At the HSE06 level, TlYbSe2 (space group P63/mmc) shows an electron effective mass of 0.34 electron masses.
At the r2SCAN level, O3PRb (space group P2_1/c, no. 14) shows an electron effective mass of 0.49 electron masses.
According to PBEsol, F6MoSb (space group P3, no. 143) (remark: not the ground state) has an electron effective mass of 1.07 electron masses.
According to r2SCAN, CsO6PaW (space group Imma, no. 74) has an electron effective mass of 1.00 electron masses.
According to HSE06+D3, CSe2 (space group Pnma) (remark: doubtful) has an electron effective mass of 1.34 electron masses.
According to r2SCAN+U, Mg14NiO16Zn (space group Pmmm, no. 47) has an electron effective mass of 16.00 electron masses.
At the mTASK level, Ag2AsInSe4 (space group I-4, no. 82) shows an electron effective mass of 0.50 electron masses.
At the r2SCAN level, Na4O5Re (space group P-1, no. 2) shows an electron effective mass of 8.10 electron masses.
According to r2SCAN+U, F9MgNi2Rb3 (space group P-3m1, no. 164) has an electron effective mass of 10.00 electron masses.
At the r2SCAN level, GdO6SbTi (space group P312, no. 149) shows an electron effective mass of 1.20 electron masses.
At the r2SCAN+rVV10 level, ErPrRb2Te4 (space group P2/m, no. 10) shows an electron effective mass of 0.52 electron masses.
According to r2SCAN, Pa(SeO3)2F (space group C2/c) has an electron effective mass of 22.00 electron masses.
According to r2SCAN, BaGa4O8Pb (space group Pm, no. 6) (lattice fixed to that of BaPbAl4O8) has an electron effective mass of 0.47 electron masses.
According to r2SCAN+U+rVV10, FeHgO3 (space group P2_1/m, no. 11) has an electron effective mass of 0.47 electron masses.
According to r2SCAN+U, Ac2U2O7 (space group Fd-3m) has an electron effective mass of 0.63 electron masses.
According to PBEsol, AcInOS2 (space group P4/nmm, no. 129) has an electron effective mass of 1.47 electron masses.
According to r2SCAN+rVV10, CdCl2·H2O (space group Cmcm, no. 63) has an electron effective mass of 0.41 electron masses.
According to r2SCAN+rVV10, Br5Cs2Cu (space group I4mm, no. 107) has an electron effective mass of 5.00 electron masses.
At the PBEsol level, Ba3O9PbZr2 (space group P-3m1, no. 164) shows an electron effective mass of 0.64 electron masses.
At the r2SCAN level, FOSc (space group P4_12_12, no. 92) shows an electron effective mass of 1.90 electron masses.
According to r2SCAN+U, B2GeNi5O10 (space group Pmc2_1, no. 26) has an electron effective mass of 0.54 electron masses.
According to mBJ, CdTl2Cl2 (space group I4/mmm) has an electron effective mass of 0.34 electron masses.
At the r2SCAN level, CaCd3F8 (space group Pm-3m) shows an electron effective mass of 0.47 electron masses.
At the MN15-L level, C4H4O2 (space group P-1, no. 2) (at a pressure of 1 GPa) (remark: doubtful) shows an electron effective mass of 2.02 electron masses.
According to TASK, AgCsCuRbTe2 (space group P3m1, no. 156) (1/1 superlattice) has an electron effective mass of 0.16 electron masses.
At the r2SCAN+D3(BJ) level, AlGaSrTe4 (space group P4/nbm, no. 125) shows an electron effective mass of 0.21 electron masses.
According to r2SCAN+rVV10, Ge3SnTe4 (space group Pmn2_1, no. 31) has an electron effective mass of 0.42 electron masses.
At the r2SCAN level, CuRbS4Tb2 (space group Cmcm, no. 63) shows an electron effective mass of 0.64 electron masses.
At the r2SCAN+rVV10 level, Nd3S2Br5 (space group Pnma) shows an electron effective mass of 2.00 electron masses.
At the r2SCAN level, K2O21V8 (space group C2/m, no. 12) shows an electron effective mass of 1.70 electron masses.
According to r2SCAN+rVV10, IPoY (space group Pmmn, no. 59) has an electron effective mass of 0.63 electron masses.
According to r2SCAN+U, CoO3Pd (space group R-3, no. 148) has an electron effective mass of 3.10 electron masses.